## ScPd₂B [P6₂22, no. 180]
r2SCAN meta-GGA results
theoretical density: 7.50 g/cm³
formation energy ΔE_cp relative to the most competing phases: 151 meV atom⁻¹
E_coh: 5.27 eV per atom
N(E_F): 0.19 per eV per atom

## BaAs₂B₂O₇ [R32, no. 155]
DFT (PBEsol) results
theoretical density: 4.567 g/cm³
mean distance to the closest neighbouring atom: 1.630 Å
a-axis lattice constant: 4.907 Å
c: 22.01 Å
average of the 3 shortest interatomic distances from the As site: 1.792 Å

## V₂MoSe₄S₂ [P3m1, no. 156]
r2SCAN+rVV10 results
theoretical density: 5.27 g/cm³

## HfSn₂ [P4/mmm, no. 123]
r2SCAN meta-GGA results
theoretical density: 9.60 g/cm³
E_coh: 4.50 eV per atom
N(E_F): 0.224 per eV per atom

## Sc₃InSe₃S₃ [R3, no. 146], 2/2 superlattice
HSE06 hybrid DFT results
theoretical density: 4.217 g/cm³
mean distance to the closest neighbouring atom: 2.610 Å
a-axis lattice constant: 6.642 Å
c: 36.03 Å
average nearest-neighbor distance around S (CN = 4): 2.618 Å
average nearest-neighbor distance around Se (CN = 4): 2.702 Å

## ScRh₆SiP₃ [P6̄, no. 174]
r2SCAN meta-GGA results
theoretical density: 8.43 g/cm³
formation energy ΔE_cp relative to the most competing phases: 5 meV atom⁻¹
E_coh: 5.68 eV per atom
N(E_F): 0.57 per eV per atom

## CsPaO₃ [Pm3̄m, no. 221]
r2SCAN meta-GGA results
theoretical density: 7.87 g/cm³
formation energy ΔE_cp relative to the most competing phases: 5 meV atom⁻¹
E_coh: 6.41 eV per atom

## CoPt₂RhO₅ [Imm2, no. 44]
r2SCAN+U results
theoretical density: 10.13 g/cm³
formation energy ΔE_cp relative to the most competing phases: 189 meV atom⁻¹
N(E_F): 0.38 per eV per atom

## CsGeSe₃ [P1̄, no. 2]
r2SCAN+rVV10 results
theoretical density: 4.36 g/cm³
formation energy ΔE_cp relative to the most competing phases: 77 meV atom⁻¹
E_coh: 3.28 eV per atom
experiment: CsGeSe3 (orthorhombic): density 4.319 g/cm³ (single crystal, calculated from X-ray cell)

## β-As₂Te₃
rev-vdW-DF2 results
theoretical density: 6.26 g/cm³
formation energy ΔE_cp relative to the most competing phases: 6 meV atom⁻¹
experiment: As2Te3 (monoclinic, C2/m): density 6.25 g/cm³

## BaLa₂S₂F₄ [I4/mmm, no. 139]
r2SCAN meta-GGA results
theoretical density: 5.34 g/cm³
formation energy ΔE_cp relative to the most competing phases: 33 meV atom⁻¹
E_coh: 5.80 eV per atom

## MgCdPbSiPAs₃ [P1, no. 1]
r2SCAN meta-GGA results
theoretical density: 5.049 g/cm³
mean distance to the closest neighbouring atom: 2.421 Å
a-axis lattice constant: 5.986 Å
b: 6.024 Å
c: 7.103 Å
average nearest-neighbor distance around Mg (CN = 4): 2.624 Å

## MnRhSe₄ [P2/m, no. 10]
r2SCAN+rVV10 results
theoretical density: 6.58 g/cm³

## WSn₂ [I4/mcm, no. 140]
r2SCAN meta-GGA results
theoretical density: 11.21 g/cm³
mean distance to the closest neighbouring atom: 2.841 Å
a-axis lattice constant: 6.792 Å
c: 5.411 Å
average of the 10 shortest interatomic distances from the W site: 2.868 Å

## NiV₂S₄ [Fd3̄m, no. 227]
r2SCAN meta-GGA results
theoretical density: 4.11 g/cm³

## TaIr [P2₁/m, no. 11]
r2SCAN meta-GGA results
theoretical density: 19.29 g/cm³
E_coh: 8.19 eV per atom
N(E_F): 0.565 per eV per atom